- tetragonal Co<sub>2</sub>HfSi<sub>2</sub> in I4/mmm, #139: DFT-LDA near-Fermi-level density of states (DOS, window half-width ≈ 0.4 eV) 0.559 states/eV per atom
- CrWPt8Pd2 in Fmmm: DFT-LDA near-Fermi-level density of states (DOS, window half-width ≈ 0.4 eV) 1.113 states/eV per atom, spin polarisation near the Fermi level 10.73 %, maximum local spin moment 1.461 Bohr magnetons
- orthorhombic Cu<sub>5</sub>Ni<sub>5</sub>Ti<sub>2</sub> in Pmmm, #47, 1/1 SL: BEEF-vdW near-Fermi-level density of states (DOS, window half-width ≈ 0.4 eV) 0.585 states/eV per atom
- orthorhombic Mo<sub>3</sub>Se<sub>8</sub>Ta in Pmm2, #25, P dopant on a Se site (site 3 of 4), on 1 of 16 sublattice sites: DFT (r2SCAN) (remark: doubtful: the cells may differ in a second way, such as a distortion that only some of them made, so their differences needn't come from the stated change) near-Fermi-level density of states (DOS, window half-width ≈ 0.4 eV) 0.373 states/eV per atom
- monoclinic Ca<sub>2</sub>Ni<sub>2</sub>Re in C2/m, #12, same cell size and shape as Ca<sub>2</sub>MnNi<sub>2</sub>: DFT-LDA near-Fermi-level density of states (DOS, window half-width ≈ 0.4 eV) 0.923 states/eV per atom
- V2Zr3S3Se7 in P3m1: vdW-DF-C09 near-Fermi-level density of states (DOS, window half-width ≈ 0.4 eV) 0.463 states/eV per atom, spin polarisation near the Fermi level 63.84 %, maximum local spin moment 1.274 Bohr magnetons
- trigonal B<sub>2</sub>Hf in P-3m1, #164: AM05 near-Fermi-level density of states (DOS, window half-width ≈ 0.4 eV) 0.090 states/eV per atom
- trigonal AsCuPZr<sub>2</sub> in P3m1, #156, 4/4 SL: SCAN+rVV10 near-Fermi-level density of states (DOS, window half-width ≈ 0.4 eV) 0.438 states/eV per atom
- monoclinic ordered Hf<sub>0.5</sub>Zr<sub>0.5</sub>Si<sub>0.5</sub>Ge<sub>0.5</sub>Se<sub>4</sub> in P2, #3, 2/2 SL: DFT (PBEsol) near-Fermi-level density of states (DOS, window half-width ≈ 0.4 eV) 0.240 states/eV per atom
- YRh2NiB in P2/m, O substituting for B, 1 in 6: hybrid DFT (HSE06) near-Fermi-level density of states (DOS, window half-width ≈ 0.4 eV) 0.200 states/eV per atom
- tetragonal CdO<sub>8</sub>Sn<sub>7</sub> in P4mm, #99, Sb dopant on a Sn site (site 1 of 7), on 1 of 14 sublattice sites: HSE06+D3(BJ) near-Fermi-level density of states (DOS, window half-width ≈ 0.4 eV) 0.115 states/eV per atom
- Ba3Sc2O7 in I4/mmm, neutral O vacancy (site 3 of 3), 24-atom cell: hybrid DFT (HSE06) near-Fermi-level density of states (DOS, window half-width ≈ 0.4 eV) 0.541 states/eV per atom